1. Mg2Ga2O5 (space group R3m): LDA effective mass of electrons 0.27 mₑ
2. Cd4PbS4Se (space group R3m): GGA-PBEsol effective mass of electrons 0.21 mₑ
3. PbTaNbV2O11 (space group R3m): GGA-PBEsol effective mass of electrons 0.87 mₑ
4. CsCaIrCl6 (space group P312): r2SCAN+rVV10 effective mass of electrons 6.80 mₑ
5. C8H10N4OS2 (space group P2_1): r2SCAN+rVV10 effective mass of electrons 5.30 mₑ
6. CoZr6Br15 (space group Im-3m): r2SCAN+rVV10 effective mass of electrons 1.40 mₑ
7. K3PmY2Se6 (space group C2/m): r2SCAN+rVV10 effective mass of electrons 0.54 mₑ
8. C3H7NO2 (space group Pna2_1): r2SCAN+rVV10 effective mass of electrons 6.50 mₑ